DFT results

Formula, Space group, Functional, Result
tantalum vanadium oxide (Ta9VO25), "I-4, #82", DFT-r2SCAN, 1D u_rms(Ta) at 298 K 0.061 angstrom; 1D u_rms(V) at 298 K 0.067 angstrom; 1D u_rms(O) at 298 K 0.091 angstrom
CaNb2O3(PO4)2, "C2/c, #15", DFT-r2SCAN, 1D u_rms(Ca) at 298 K 0.091 angstrom; 1D u_rms(Nb) at 298 K 0.067 angstrom; 1D u_rms(P) at 298 K 0.067 angstrom; 1D u_rms(O) at 298 K 0.097 angstrom
kesterite-type Cu2ZnGeSe4, -, DFT-r2SCAN, 1D u_rms(Cu) at 298 K 0.127 angstrom; 1D u_rms(Zn) at 298 K 0.114 angstrom; 1D u_rms(Ge) at 298 K 0.092 angstrom; 1D u_rms(Se) at 298 K 0.097 angstrom
Na4Ga3Si3O12Br, "P-43n, #218", DFT-r2SCAN, 1D u_rms(Na) at 298 K 0.132 angstrom; 1D u_rms(Ga) at 298 K 0.086 angstrom; 1D u_rms(Si) at 298 K 0.082 angstrom; 1D u_rms(O) at 298 K 0.110 angstrom; 1D u_rms(Br) at 298 K 0.157 angstrom
strontium uranium sulfide (Sr3US6), "R-3c, #167", r2SCAN+rVV10, 1D u_rms(Sr) at 298 K 0.110 angstrom; 1D u_rms(U) at 298 K 0.082 angstrom; 1D u_rms(S) at 298 K 0.113 angstrom
α-P3N5, "C2/c, #15", DFT-r2SCAN, 1D u_rms(P) at 298 K 0.058 angstrom; 1D u_rms(N) at 298 K 0.090 angstrom
cesium sodium tin phosphide (Cs3Na2SnP3), "Cmce, #64", r2SCAN+rVV10, 1D u_rms(Cs) at 298 K 0.155 angstrom; 1D u_rms(Na) at 298 K 0.138 angstrom; 1D u_rms(Sn) at 298 K 0.103 angstrom; 1D u_rms(P) at 298 K 0.118 angstrom
intermetallic BaAl4, "I4/mmm, #139", DFT-r2SCAN, 1D u_rms(Ba) at 298 K 0.092 angstrom; 1D u_rms(Al) at 298 K 0.102 angstrom
tungsten silicide (W5Si3), "I4/mcm, #140", DFT-r2SCAN, 1D u_rms(W) at 298 K 0.054 angstrom; 1D u_rms(Si) at 298 K 0.064 angstrom
Bi2SnTe4, R-3m, r2SCAN+rVV10, 1D u_rms(Bi) at 298 K 0.121 angstrom; 1D u_rms(Sn) at 298 K 0.121 angstrom; 1D u_rms(Te) at 298 K 0.106 angstrom
cobalt aluminum oxide (CoAl3O6), "R3, #146", r2SCAN+U, 1D u_rms(Co) at 298 K 0.044 angstrom; 1D u_rms(Al) at 298 K 0.053 angstrom; 1D u_rms(O) at 298 K 0.057 angstrom
rubidium tungsten oxide (Rb2WO4), "C2/m, #12", DFT-r2SCAN, 1D u_rms(Rb) at 298 K 0.149 angstrom; 1D u_rms(W) at 298 K 0.122 angstrom; 1D u_rms(O) at 298 K 0.169 angstrom
manganese gallium selenide (Mn5GaSe8), "F-43m, #216", DFT-r2SCAN, 1D u_rms(Mn) at 298 K 0.112 angstrom; 1D u_rms(Ga) at 298 K 0.104 angstrom; 1D u_rms(Se) at 298 K 0.110 angstrom
barium strontium antimonide (Ba8SrSb6), "R-3, #148", r2SCAN+rVV10, 1D u_rms(Ba) at 298 K 0.135 angstrom; 1D u_rms(Sr) at 298 K 0.154 angstrom; 1D u_rms(Sb) at 298 K 0.120 angstrom
AsPO4, "Pnma, #62", r2SCAN+rVV10, 1D u_rms(As) at 298 K 0.094 angstrom; 1D u_rms(P) at 298 K 0.086 angstrom; 1D u_rms(O) at 298 K 0.108 angstrom
Sr5(PO4)3Cl, P63/m, DFT-r2SCAN, 1D u_rms(Sr) at 298 K 0.088 angstrom; 1D u_rms(P) at 298 K 0.074 angstrom; 1D u_rms(O) at 298 K 0.108 angstrom; 1D u_rms(Cl) at 298 K 0.108 angstrom
cesium lithium chloride (CsLiCl2), "C2/c, #15", r2SCAN+rVV10, 1D u_rms(Cs) at 298 K 0.170 angstrom; 1D u_rms(Li) at 298 K 0.162 angstrom; 1D u_rms(Cl) at 298 K 0.170 angstrom
magnesium beryllium oxide (MgBeO2), "Pna21, #33", DFT-r2SCAN, 1D u_rms(Mg) at 298 K 0.075 angstrom; 1D u_rms(Be) at 298 K 0.072 angstrom; 1D u_rms(O) at 298 K 0.070 angstrom
stannite Cu2ZnGeS4, -, DFT-r2SCAN, 1D u_rms(Cu) at 298 K 0.117 angstrom; 1D u_rms(Zn) at 298 K 0.104 angstrom; 1D u_rms(Ge) at 298 K 0.083 angstrom; 1D u_rms(S) at 298 K 0.089 angstrom
Sr2PtSbO6, "C2/m, #12", DFT-r2SCAN, 1D u_rms(Sr) at 298 K 0.086 angstrom; 1D u_rms(Pt) at 298 K 0.063 angstrom; 1D u_rms(Sb) at 298 K 0.062 angstrom; 1D u_rms(O) at 298 K 0.089 angstrom
lanthanum scandium sulfide (La3ScS6), "Pnnm, #58", DFT-r2SCAN, 1D u_rms(La) at 298 K 0.083 angstrom; 1D u_rms(Sc) at 298 K 0.090 angstrom; 1D u_rms(S) at 298 K 0.089 angstrom
calcium aluminum nitride (Ca3AlN3), "Cmce, #64", DFT-r2SCAN, 1D u_rms(Ca) at 298 K 0.088 angstrom; 1D u_rms(Al) at 298 K 0.072 angstrom; 1D u_rms(N) at 298 K 0.086 angstrom
Ba4B2ON4, "Cmce, #64", DFT-r2SCAN, 1D u_rms(Ba) at 298 K 0.107 angstrom; 1D u_rms(B) at 298 K 0.104 angstrom; 1D u_rms(O) at 298 K 0.112 angstrom; 1D u_rms(N) at 298 K 0.136 angstrom
BaBi3Fe3TiO12, "R3, #146", r2SCAN+U, 1D u_rms(Ba) at 298 K 0.075 angstrom; 1D u_rms(Bi) at 298 K 0.087 angstrom; 1D u_rms(Fe) at 298 K 0.073 angstrom; 1D u_rms(Ti) at 298 K 0.067 angstrom; 1D u_rms(O) at 298 K 0.089 angstrom